Simulation summary

r2SCAN run on Al4 Ta1 W1 in P4/mmm finished: resistivity times mean free path, ρλ (along c) = 18.99 10⁻¹⁶ Ω m²
r2SCAN run on O2 Pt1 Sn1 in R-3m finished: resistivity times mean free path, ρλ (along c) = 57.66 10⁻¹⁶ Ω m²
r2SCAN run on delta-Al₃Ni₂ finished: resistivity times mean free path, ρλ (along c) = 21.01 10⁻¹⁶ Ω m²
PBEsol run on Cu1 In2 in I4/mcm, using the AgIn₂ cell parameters finished: resistivity times mean free path, ρλ (along c) = 8.955 10⁻¹⁶ Ω m²
PBEsol run on alpha-Hf finished: resistivity times mean free path, ρλ (along c) = 11.29 10⁻¹⁶ Ω m²
PBEsol run on AuCu3-type YIn₃ in Pm-3m, -1.5% biaxial strain parallel to (001) finished: resistivity times mean free path, ρλ (along c) = 11.96 10⁻¹⁶ Ω m², energy relative to the unstrained cell = 4.780 meV/atom, mean in-plane stress, positive in tension = -2.071 GPa
r2SCAN run on Nb1 Ru3 Ti2 in P4/mmm finished: resistivity times mean free path, ρλ (along c) = 26.21 10⁻¹⁶ Ω m²
PBEsol run on ZrMo₂ Laves phase, -1.2% biaxial strain parallel to (001) finished: resistivity times mean free path, ρλ (along c) = 10.97 10⁻¹⁶ Ω m², energy relative to the unstrained cell = 4.062 meV/atom, mean in-plane stress, positive in tension = -3.012 GPa
r2SCAN run on B2 RuAl in Pm-3m finished: resistivity times mean free path, ρλ (along c) = 5.625 10⁻¹⁶ Ω m²
r2SCAN run on rutile-type RhO₂ finished: resistivity times mean free path, ρλ (along c) = 12.07 10⁻¹⁶ Ω m²
r2SCAN run on α-ThSi2-type LaSi₂ finished: resistivity times mean free path, ρλ (along c) = 14.67 10⁻¹⁶ Ω m²
r2SCAN run on P1 Ta1 in P-6m2 finished: resistivity times mean free path, ρλ (along c) = 37.19 10⁻¹⁶ Ω m²